Simulation summary

r2SCAN run on Sc₅Pd₂ [Cccm, #66] finished: real part of the relative permittivity at 633 nm = -3.1, imaginary part of the relative permittivity at 633 nm = 17
r2SCAN run on Sr₂Pt₄Al₅ [Fmmm, #69] finished: real part of the relative permittivity at 633 nm = -4.4, imaginary part of the relative permittivity at 633 nm = 16
r2SCAN run on ZnGeAs₂ [P4̄m2, #115] finished: real part of the relative permittivity at 633 nm = 10, imaginary part of the relative permittivity at 633 nm = 6.7
r2SCAN run on Sr₃MgZn₂ [P4/mmm, #123] finished: real part of the relative permittivity at 633 nm = -7.7, imaginary part of the relative permittivity at 633 nm = 9.9
r2SCAN run on ScMgPdPt [F4̄3m, #216] finished: real part of the relative permittivity at 633 nm = -9.0, imaginary part of the relative permittivity at 633 nm = 8.1
r2SCAN run on Hf₃Pd₄Ge₂Si₂ [Immm, #71] finished: real part of the relative permittivity at 633 nm = 6.0, imaginary part of the relative permittivity at 633 nm = 20
r2SCAN run on TiTa4W5 [P4/mmm] finished: real part of the relative permittivity at 633 nm = -2.3, imaginary part of the relative permittivity at 633 nm = 14
r2SCAN run on YZn₁₇Al [R3m, #160] finished: real part of the relative permittivity at 633 nm = -14, imaginary part of the relative permittivity at 633 nm = 38
r2SCAN run on Sr₂Pd₂Sn [C2/c, #15] finished: real part of the relative permittivity at 633 nm = -3.3, imaginary part of the relative permittivity at 633 nm = 14
r2SCAN run on Mg4Co7As6 [Im-3m] finished: real part of the relative permittivity at 633 nm = 2.0, imaginary part of the relative permittivity at 633 nm = 24
r2SCAN run on La₂Rh₃Ir [R3̄m, #166] finished: real part of the relative permittivity at 633 nm = -11, imaginary part of the relative permittivity at 633 nm = 26
r2SCAN run on La2PtZn3Ge4 [P-4m2] finished: real part of the relative permittivity at 633 nm = -4.4, imaginary part of the relative permittivity at 633 nm = 25
r2SCAN run on La₂Pd₆BSb [R3̄m, #166] finished: real part of the relative permittivity at 633 nm = 0.83, imaginary part of the relative permittivity at 633 nm = 17
r2SCAN+rVV10 run on Th₄SiPTe₂ [P2/m, #10] finished: real part of the relative permittivity at 633 nm = 1.6, imaginary part of the relative permittivity at 633 nm = 5.8
r2SCAN run on CoIrP [F-43m] finished: real part of the relative permittivity at 633 nm = -0.12, imaginary part of the relative permittivity at 633 nm = 22
r2SCAN run on Ba₃Au₄Zn₂ [C2/m, #12] finished: real part of the relative permittivity at 633 nm = -6.3, imaginary part of the relative permittivity at 633 nm = 11
r2SCAN+rVV10 run on GeI3Br4 [Amm2] finished: real part of the relative permittivity at 633 nm = 4.7, imaginary part of the relative permittivity at 633 nm = 0.36
r2SCAN run on In5Se [C2/m] finished: real part of the relative permittivity at 633 nm = -14, imaginary part of the relative permittivity at 633 nm = 24
r2SCAN run on CaIr₂P [I4₁/amd, #141] finished: real part of the relative permittivity at 633 nm = 5.2, imaginary part of the relative permittivity at 633 nm = 25
r2SCAN run on ordered SrGa₀.₅Al₁.₅ [Pmm2, #25] finished: real part of the relative permittivity at 633 nm = -2.9, imaginary part of the relative permittivity at 633 nm = 9.9
r2SCAN run on Sc₂MoInC [P4/mmm, #123] finished: real part of the relative permittivity at 633 nm = -1.8, imaginary part of the relative permittivity at 633 nm = 19
r2SCAN run on TaIr₃ [P6₃/mmc, #194] finished: real part of the relative permittivity at 633 nm = 19, imaginary part of the relative permittivity at 633 nm = 23
r2SCAN run on BaRhZnIn₂ [P4/mmm, #123] finished: real part of the relative permittivity at 633 nm = 8.2, imaginary part of the relative permittivity at 633 nm = 17
r2SCAN run on Hf₄PdZn [Cmmm, #65] finished: real part of the relative permittivity at 633 nm = 3.6, imaginary part of the relative permittivity at 633 nm = 22